Computed values

Crystal & Symmetry & Theory & Result \\
\hline
melilite-type MnBa$_{2}$Si$_{2}$O$_{7}$ & - & r2SCAN+U and HSE06 & wavenumber of the most intense infrared band 888 cm⁻¹; IR intensity of the most intense mode 1551 km/mol; total integrated IR intensity 7304 km/mol; frequency of the highest polar LO mode 1049 cm⁻¹ \\
PdCuAl$_{3}$ intermetallic & P3m1 & r²SCAN & Drude plasma energy ħΩ_p 5.87 eV; r.m.s. Fermi speed 10.5 ×10⁵ m/s; bulk resistivity × electron mean free path 15.1 ×10⁻¹⁶ Ω m²; lowest plasma frequency ω$_{p}$ 5.16 eV; ω$_{p}$,max 6.19 eV; product of resistivity and electron mean free path along the most favourable axis 13.7 ×10⁻¹⁶ Ω m² \\
D03 LaMg$_{3}$ (100) on a skutterudite IrAs$_{3}$ (100) substrate & - & r2SCAN+rVV10 & shortest film–substrate distance 2.63 Å; interface dipole -1.90 eV \\
lithium vanadium chloride (Li$_{5}$VCl$_{8}$) & Cmmm & HSE06 & calculated smallest direct gap 3.08 eV \\